Q: What does PBEsol give for rhombohedral Sc4Li4Te7Se [#160]?
A: The density ρ is 4.831 g/cc, the mean nearest-neighbour distance is 2.862 Å, the unit cell dimension a is 8.083 Å, the length of lattice vector c is 21.50 Å and the avg. NN distance at the Li site (6 neighbors) is 3.015 Å.

Q: What does r2SCAN give for tetragonal FeCo2Al4 [#139]?
A: The density ρ is 5.13 g/cc, the energy above the lowest-energy combination of other phases is 91 meV per atom, the atomisation energy per atom is 4.39 eV/atom and the DOS at the Fermi level is 0.21 per eV per atom.

Q: What does r2SCAN give for orthorhombic CsCuO2 [#63]?
A: The density ρ is 4.33 g/cc, the energy above the lowest-energy combination of other phases is -76 meV per atom and the atomisation energy per atom is 3.71 eV/atom.

Q: What does r2SCAN give for orthorhombic mercuric oxide?
A: The density ρ is 10.74 g/cc and the atomisation energy per atom is 2.05 eV/atom.
Experimentally, it has a density of 11.1 g/cm³ (montroydite) and a cohesive energy of 401.32 kJ/mol (enthalpy of atomisation at 298.15 K).

Task: estimate the r2SCAN result for monoclinic Al4GeO8 [#4].
Answer: density ρ 3.53 g/cc, energy above the lowest-energy combination of other phases 36 meV per atom and atomisation energy per atom 6.09 eV/atom
Measurements on Al4GeO8 (phase not stated) find a density of 3.63 g/cm³.

Q: What does PBEsol give for tetragonal SrAg2PbS4 [#121]?
A: The density ρ is 5.838 g/cc, the mean nearest-neighbour distance is 2.576 Å, the unit cell dimension a is 6.889 Å, the length of lattice vector c is 7.657 Å and the avg. NN distance at the Pb site (4 neighbors) is 2.839 Å.

Task: estimate the r²SCAN+rVV10 result for tetragonal KSrBi2 [#123].
Answer: density ρ 6.08 g/cc, energy above the lowest-energy combination of other phases 28 meV per atom, atomisation energy per atom 2.70 eV/atom and DOS at the Fermi level 0.29 per eV per atom

Q: What does r²SCAN+rVV10 give for glassy As–Sb–Te–Se (10 at.% As, 24 at.% Sb, 58 at.% Te and 8 at.% Se) (remark: a learned potential made the glass)?
A: The density ρ is 5.68 g/cc.

Q: What does r2SCAN give for orthorhombic SiNH [#31]?
A: The density ρ is 2.08 g/cc and the atomisation energy per atom is 4.66 eV/atom.

Q: What does r2SCAN give for hexagonal SrGaSn [#194]?
A: The density ρ is 5.38 g/cc, the energy above the lowest-energy combination of other phases is -15 meV per atom, the atomisation energy per atom is 3.27 eV/atom and the DOS at the Fermi level is 0.17 per eV per atom.

Q: What does r2SCAN give for berlinite (aluminum phosphate) [#152]?
A: The density ρ is 2.62 g/cc, the energy above the lowest-energy combination of other phases is -81 meV per atom and the atomisation energy per atom is 5.90 eV/atom.
Experimentally, it has a density of 2.56 g/cm³ (berlinite).

Q: What does r²SCAN+rVV10 give for BiRuTe [P21/c]?
A: The density ρ is 10.39 g/cc, the energy above the lowest-energy combination of other phases is -29 meV per atom and the atomisation energy per atom is 4.15 eV/atom.

Task: estimate the r2SCAN result for monoclinic LiCo3O6 [#12].
Answer: density ρ 4.77 g/cc, energy above the lowest-energy combination of other phases 51 meV per atom and atomisation energy per atom 4.63 eV/atom

Task: estimate the PBEsol result for Mg4HgO5 [I4/m].
Answer: density ρ 5.967 g/cc, mean nearest-neighbour distance 2.065 Å, unit cell dimension a 6.971 Å, length of lattice vector c 4.326 Å and avg. NN distance at the Mg site (6 neighbors) 2.164 Å

Task: estimate the r2SCAN result for rhombohedral HgUO4 [#166].
Answer: density ρ 10.65 g/cc and atomisation energy per atom 5.13 eV/atom

Task: estimate the r2SCAN result for Sc5Tc2C7 [Cmmm].
Answer: density ρ 4.91 g/cc, energy above the lowest-energy combination of other phases -43 meV per atom, atomisation energy per atom 6.73 eV/atom and DOS at the Fermi level 0.19 per eV per atom